With HSE06, we obtain for cubic GaAs(110)/cubic AlP(110) (remark: this method missed its lab check) a CBO (film − the substrate) of 0.16 eV.

Calculations on chalcopyrite MgGeP2(101)/tetragonal CuGaSe2(101), lattice match 2 with r²SCAN+rVV10 with HSE06 band edges (remark: this method missed its lab check) yield a CBO (film − the substrate) of 0.48 eV.

Calculations on cubic CdSe(110)/zinc-blende ZnTe(110) with r²SCAN+rVV10 with HSE06 band edges yield a CBO (film − the substrate) of -1.46 eV. Experimentally, the interface of ZnTe with CdSe has a conduction band offset of 1.35 eV (ZnTe's edge is the higher, film).

With r²SCAN+rVV10, we obtain for zinc-blende ZnTe(110)/tetragonal CuGaTe2(110) (remark: this method missed its lab check) a CBO (film − the substrate) of 0.42 eV.